{"compound": "CaSc2SiO6", "space_group": "Cc", "method": "SevenNet-l3i5 (machine-learned potential)", "unit cell volume [Å³]": 514.8, "number of formula units Z": 4, "volume per atom [Å³]": 12.87}
{"compound": "SrCaZn₄Al₄N₈", "space_group": "P1", "method": "SevenNet-0 (machine-learned potential)", "unit cell volume (18 atoms) [Å³]": 218.0}
{"compound": "CaMg₉Pd₃", "space_group": "C2/m", "method": "r²SCAN", "cell volume (Z = 2) [Å³]": 527.3}
{"compound": "Ti₄MoWNi₂", "space_group": "P4/mmm", "method": "SevenNet-l3i5 (machine-learned potential)", "unit cell volume [Å³]": 117.6, "number of formula units Z": 1}